DFT results

formula; symmetry; system; functional; change in total magnetic moment [μB]
BaCo2(P2O7)2; P-1; neutral O vacancy, site 2i at 0.44 0.02 0.22, O-rich; r²SCAN+U; 0.0
SrCrSi4O10; P4/ncc; neutral Sr vacancy, Sr-rich; r²SCAN+U; 0.0
BaLaGaO4; P212121; neutral Ba vacancy, Ba-rich; DFT-r2SCAN; 0.0
melilite-type Sr2ZnGe2O7; -; neutral point defect V(Ge), Ge-rich chemical potentials; DFT-r2SCAN; 0.0
β-tungsten trioxide; Pbcn; neutral point defect V(W), W-rich chemical potentials; DFT-r2SCAN; 0.0
NaFe3(SO4)2(OH)6; C2; neutral point defect V(Na), Na-rich chemical potentials; r²SCAN+U; 1
NiPtF6; R-3; neutral F vacancy, F-rich; r²SCAN+U; -1